First-principles data

* Ba3SrTa2O9 (P63/mmc): r2SCAN meta-GGA magnetic moment 0.00 μB per formula unit
* Ba₄Bi₂O (I4mm, tetragonal): HSE06 hybrid DFT net magnetic moment 0.00 μB per formula unit
* Sr₈Bi₁₁AsO₃₈ (P2, monoclinic): r2SCANh total magnetization 0.00 μB per formula unit
* Li2MnCl4 (Fd-3m): r2SCAN+U+rVV10 net moment per formula unit 0.00 μB
* IrNi₅ (P6̄2m, hexagonal): vdW-DF-cx total magnetic moment 3.45 μB per formula unit
* Lu₃Cu₄Ge₄ (Immm, orthorhombic): r2SCAN meta-GGA magnetic moment 0.00 μB per formula unit
* Ba₂AgC (C2, monoclinic): r2SCAN meta-GGA total magnetization 0.00 μB per formula unit
* BaCaTc₂O₈ (P3̄m1, trigonal): r2SCAN meta-GGA net moment per formula unit 0.00 μB
* MnFeZrGe2 (I-4m2): MVS (remark: another spin order may be lower) net moment 5.44 μB/formula unit
* trilithium hexafluorovanadate (C2/c, monoclinic): r2SCAN+U net moment 2.0 μB/formula unit
* DyAgCu₃Au (R3m, rhombohedral): HSE06 hybrid DFT (remark: another spin order may be lower) magnetic moment 5.26 μB per formula unit
* BaEu₄Li (P4/mmm, tetragonal): DFT (PBEsol) (remark: another spin order may be lower) magnetic moment 30.71 μB/formula unit
* monoclinic tricobalt tetraselenide: DFT (PBEsol) magnetic moment per formula unit 0.30 μB
* Sc₆RuPd₂ (P6̄2m, hexagonal): r2SCAN meta-GGA total spin moment 0.00 μB per formula unit
* HgAu₂O₂ (P4₁2₁2, tetragonal): r2SCAN+D4 net moment 0.00 μB/formula unit
* Th3P4-type La₃S₄: r2SCAN0 magnetic moment 0.00 μB per formula unit